Computed values

r²SCAN gives AuIn4 (Ccce) an electrons per atom (filled shells, Au 5d) of 9.5, a band centre from the Fermi level (filled shells, Au 5d) of -5.26 eV, an electrons per atom (filled shells, In 5s) of 1.3, a band centre from the Fermi level (filled shells, In 5s) of -4.95 eV, an electrons per atom (filled shells, In 5p) of 1.8 and a band centre from the Fermi level (filled shells, In 5p) of -3.37 eV.
r²SCAN predicts that Cu2MgMnS4 (I-42m) has an electrons per atom (filled shells, Cu 3d) of 9.6, a band centre from the Fermi level (filled shells, Cu 3d) of -2.35 eV, an electrons per atom (filled shells, Mn 3d) of 5.3, a band centre from the Fermi level (filled shells, Mn 3d) of -2.89 eV, an electrons per atom (filled shells, S 3p) of 5.0 and a band centre from the Fermi level (filled shells, S 3p) of -3.33 eV.
r²SCAN predicts that ScTi2GaC (P4/mmm) has an electrons per atom (filled shells, Ga 4p) of 2.7, a band centre from the Fermi level (filled shells, Ga 4p) of -2.21 eV, an electrons per atom (filled shells, C 2p) of 3.4 and a band centre from the Fermi level (filled shells, C 2p) of -3.51 eV.
r²SCAN predicts that Ca2CuIn3 (Pmm2) has an electrons per atom (filled shells, Cu 3d) of 9.8, a band centre from the Fermi level (filled shells, Cu 3d) of -2.77 eV, an electrons per atom (filled shells, In 5s) of 1.3, a band centre from the Fermi level (filled shells, In 5s) of -5.70 eV, an electrons per atom (filled shells, In 5p) of 2.7 and a band centre from the Fermi level (filled shells, In 5p) of -2.23 eV.
r²SCAN predicts that O6PbRa2Te (Fm-3m) has an electrons per atom (filled shells, Te 5p) of 1.3, a band centre from the valence band top (filled shells, Te 5p) of -5.58 eV, an electrons per atom (filled shells, O 2p) of 5.2 and a band centre from the valence band top (filled shells, O 2p) of -2.68 eV.
r²SCAN gives Y6Pt2Se3S (C2/m) an electrons per atom (filled shells, Y 4d) of 2.0, a band centre from the Fermi level (filled shells, Y 4d) of -3.18 eV, an electrons per atom (filled shells, Pt 5d) of 8.9, a band centre from the Fermi level (filled shells, Pt 5d) of -3.81 eV, an electrons per atom (filled shells, Se 4p) of 4.7 and a band centre from the Fermi level (filled shells, Se 4p) of -4.39 eV.
r²SCAN gives Ge5La (Immm) an electrons per atom (filled shells, La 5d) of 2.2, a band centre from the Fermi level (filled shells, La 5d) of -2.82 eV, an electrons per atom (filled shells, La 4f) of 0.2, a band centre from the Fermi level (filled shells, La 4f) of -1.32 eV, an electrons per atom (filled shells, Ge 4s) of 1.4 and a band centre from the Fermi level (filled shells, Ge 4s) of -8.11 eV.
r2SCAN+rVV10 predicts that Cl8H2TlU (P-1) has an electrons per atom (filled shells, H 1s) of 0.4, a band centre from the valence band top (filled shells, H 1s) of -5.74 eV, an electrons per atom (filled shells, Cl 3p) of 5.2 and a band centre from the valence band top (filled shells, Cl 3p) of -2.29 eV.
r²SCAN predicts that PtSr2Zn (Amm2) has an electrons per atom (filled shells, Pt 5d) of 9.5, a band centre from the Fermi level (filled shells, Pt 5d) of -2.94 eV, an electrons per atom (filled shells, Zn 3d) of 10 and a band centre from the Fermi level (filled shells, Zn 3d) of -7.45 eV.
r²SCAN predicts that Pb6In10S21 (C2/m) has an electrons per atom (filled shells, S 3p) of 4.7 and a band centre from the valence band top (filled shells, S 3p) of -2.34 eV.
r²SCAN predicts that LaCoSn3 (I4mm) has an electrons per atom (filled shells, Sn 5s) of 1.4, a band centre from the Fermi level (filled shells, Sn 5s) of -7.49 eV, an electrons per atom (filled shells, Sn 5p) of 2.6 and a band centre from the Fermi level (filled shells, Sn 5p) of -3.09 eV.
r²SCAN gives Au6Ba12Ir (R-3) an electrons per atom (filled shells, Ba 5p) of 6.0, a band centre from the Fermi level (filled shells, Ba 5p) of -14.51 eV, an electrons per atom (filled shells, Ir 5d) of 8.9, a band centre from the Fermi level (filled shells, Ir 5d) of -2.23 eV, an electrons per atom (filled shells, Au 5d) of 9.8 and a band centre from the Fermi level (filled shells, Au 5d) of -4.81 eV.
r²SCAN predicts that Pd8Si2S (C2/m) has an electrons per atom (filled shells, Pd 4d) of 9.3, a band centre from the Fermi level (filled shells, Pd 4d) of -3.16 eV, an electrons per atom (filled shells, Si 3p) of 2.6, a band centre from the Fermi level (filled shells, Si 3p) of -4.75 eV, an electrons per atom (filled shells, S 3p) of 4.4 and a band centre from the Fermi level (filled shells, S 3p) of -5.45 eV.
r²SCAN predicts that CCa3Ir2 (C2/c) has an electrons per atom (filled shells, Ir 5d) of 8.3, a band centre from the Fermi level (filled shells, Ir 5d) of -2.69 eV, an electrons per atom (filled shells, C 2p) of 3.4 and a band centre from the Fermi level (filled shells, C 2p) of -4.37 eV.
r2SCAN+U predicts that NaSrTiF6 (P212121) has an electrons per atom (filled shells, Ti 3d) of 1.9, a band centre from the valence band top (filled shells, Ti 3d) of -3.65 eV, an electrons per atom (filled shells, F 2p) of 5.7 and a band centre from the valence band top (filled shells, F 2p) of -5.62 eV.
r2SCAN+rVV10 gives Li3Sn2Te6U (C2/m) an electrons per atom (filled shells, U 6d) of 2.6, an electrons per atom (filled shells, U 5f) of 2.9, a band centre from the valence band top (filled shells, U 5f) of -1.19 eV, an electrons per atom (filled shells, Sn 5s) of 1.9, a band centre from the valence band top (filled shells, Sn 5s) of -5.78 eV and an electrons per atom (filled shells, Sn 5p) of 1.9.
r²SCAN gives BaCuO2 (P4/mmm) an electrons per atom (filled shells, Ba 5p) of 5.9, a band centre from the Fermi level (filled shells, Ba 5p) of -11.14 eV, an electrons per atom (filled shells, Cu 3d) of 9.3, a band centre from the Fermi level (filled shells, Cu 3d) of -2.96 eV, an electrons per atom (filled shells, O 2p) of 5.3 and a band centre from the Fermi level (filled shells, O 2p) of -2.47 eV.
r²SCAN gives GaHfW (Pmmn) an electrons per atom (filled shells, Hf 5d) of 3.0, a band centre from the Fermi level (filled shells, Hf 5d) of -1.92 eV, an electrons per atom (filled shells, W 5d) of 5.0, a band centre from the Fermi level (filled shells, W 5d) of -2.70 eV, an electrons per atom (filled shells, Ga 4s) of 1.1 and a band centre from the Fermi level (filled shells, Ga 4s) of -7.23 eV.
r2SCAN+rVV10 predicts that C8H12FNO4S (P-1) has an electrons per atom (filled shells, C 2p) of 2.8, a band centre from the valence band top (filled shells, C 2p) of -4.85 eV, an electrons per atom (filled shells, H 1s) of 0.6, a band centre from the valence band top (filled shells, H 1s) of -5.43 eV, an electrons per atom (filled shells, O 2p) of 4.8 and a band centre from the valence band top (filled shells, O 2p) of -3.64 eV.
r2SCAN+U predicts that Gd4Mo4O11 (Pbam) has an electrons per atom (filled shells, Gd 5d) of 1.2, a band centre from the valence band top (filled shells, Gd 5d) of -3.68 eV, an electrons per atom (filled shells, Gd 4f) of 7.1, a band centre from the valence band top (filled shells, Gd 4f) of -3.46 eV, an electrons per atom (filled shells, Mo 4d) of 4.3 and a band centre from the valence band top (filled shells, Mo 4d) of -3.21 eV.
r²SCAN gives Al4Ba7Ge9 (Fmm2) an electrons per atom (filled shells, Ge 4p) of 3.4 and a band centre from the Fermi level (filled shells, Ge 4p) of -2.41 eV.
r²SCAN gives InPtY2 (P4/mmm) an electrons per atom (filled shells, Y 4d) of 2.0, a band centre from the Fermi level (filled shells, Y 4d) of -2.60 eV, an electrons per atom (filled shells, Pt 5d) of 9.0, a band centre from the Fermi level (filled shells, Pt 5d) of -3.52 eV, an electrons per atom (filled shells, In 5s) of 1.2 and a band centre from the Fermi level (filled shells, In 5s) of -5.72 eV.
r²SCAN gives Al2Au4Gd3 (C2/m) an electrons per atom (filled shells, Gd 5d) of 2.2, a band centre from the Fermi level (filled shells, Gd 5d) of -2.66 eV, an electrons per atom (filled shells, Gd 4f) of 7.1, a band centre from the Fermi level (filled shells, Gd 4f) of -5.63 eV, an electrons per atom (filled shells, Au 5d) of 9.5 and a band centre from the Fermi level (filled shells, Au 5d) of -5.17 eV.
r²SCAN gives Ti6NiTe2 (P-62m) an electrons per atom (filled shells, Ti 3d) of 3.1, a band centre from the Fermi level (filled shells, Ti 3d) of -1.57 eV, an electrons per atom (filled shells, Ni 3d) of 8.7, a band centre from the Fermi level (filled shells, Ni 3d) of -2.81 eV, an electrons per atom (filled shells, Te 5s) of 1.6 and a band centre from the Fermi level (filled shells, Te 5s) of -13.37 eV.
r²SCAN predicts that Mn3O2Sb2Sr2 (I4/mmm) has an electrons per atom (filled shells, O 2p) of 5.3 and a band centre from the Fermi level (filled shells, O 2p) of -4.60 eV.
r2SCAN+U gives F6NiSr (R-3m) an electrons per atom (filled shells, Ni 3d) of 7.7, a band centre from the valence band top (filled shells, Ni 3d) of -3.80 eV, an electrons per atom (filled shells, F 2p) of 5.6 and a band centre from the valence band top (filled shells, F 2p) of -1.95 eV.
r2SCAN+rVV10 gives C18H10CrO5 (P-1) an electrons per atom (filled shells, O 2p) of 4.4 and a band centre from the valence band top (filled shells, O 2p) of -5.38 eV.
r²SCAN gives Hf2InRh (P4/mmm) an electrons per atom (filled shells, Hf 5d) of 3.0, a band centre from the Fermi level (filled shells, Hf 5d) of -2.32 eV, an electrons per atom (filled shells, Rh 4d) of 8.2, a band centre from the Fermi level (filled shells, Rh 4d) of -3.26 eV, an electrons per atom (filled shells, In 5s) of 1.0 and a band centre from the Fermi level (filled shells, In 5s) of -6.21 eV.
r2SCAN+U predicts that CoIrLi4O6 (C2) has an electrons per atom (filled shells, Co 3d) of 7.2, a band centre from the valence band top (filled shells, Co 3d) of -3.00 eV, an electrons per atom (filled shells, Ir 5d) of 6.4, a band centre from the valence band top (filled shells, Ir 5d) of -4.62 eV, an electrons per atom (filled shells, O 2p) of 5.1 and a band centre from the valence band top (filled shells, O 2p) of -3.95 eV.
r²SCAN predicts that BaYAu2Ge2 (P-3m1) has an electrons per atom (filled shells, Ge 4s) of 1.6, a band centre from the Fermi level (filled shells, Ge 4s) of -8.44 eV, an electrons per atom (filled shells, Ge 4p) of 3.5 and a band centre from the Fermi level (filled shells, Ge 4p) of -2.40 eV.
r2SCAN+rVV10 gives Cl6PaTl (R-3) an electrons per atom (filled shells, Cl 3p) of 5.2 and a band centre from the valence band top (filled shells, Cl 3p) of -1.64 eV.
r²SCAN predicts that UCoSi2 (Cmcm) has an electrons per atom (filled shells, U 6d) of 3.0, a band centre from the Fermi level (filled shells, U 6d) of -3.24 eV, an electrons per atom (filled shells, U 5f) of 2.9, a band centre from the Fermi level (filled shells, U 5f) of -0.70 eV, an electrons per atom (filled shells, Co 3d) of 8.0 and a band centre from the Fermi level (filled shells, Co 3d) of -1.93 eV.